DFT results

CTe2 in Pa-3 by HSE06+D3 (remark: doubtful: two programs disagree under rev-vdW-DF2) => unit-cell volume 476.5 Å³, number of formula units Z 4
Bi3O10As2 in P-1, no. 2 by DFT-r2SCAN => cell volume 428.4 Å³, number of atoms in the cell 30, volume per atom 14.28 Å³
Al3ZnHf2 in R-3m, no. 166 by DFT-PBEsol => volume of the conventional unit cell (hexagonal axes, Z = 3) 299.3 Å³
Ti4AsN2S in P-6m2, no. 187 by DFT-PBEsol => unit cell volume (8 atoms) 97.07 Å³, volume per atom 12.13 Å³
Bi2Cl2I3Br in P1, no. 1 by rVV10 => volume of the conventional unit cell 309.7 Å³, number of atoms in the cell 8
Al2GaP3 in Imm2, no. 44 by GFN1-xTB (tight binding) => unit cell volume 261.1 Å³, number of formula units Z 2
TaCl5 in C2/m by LAK => volume of the unit cell 1919 Å³, number of atoms in the cell 72, volume per atom 26.65 Å³
Ti2V2Si4As3P in I4mm by MS1 => volume of the unit cell (24 atoms) 351.6 Å³, volume per atom 14.65 Å³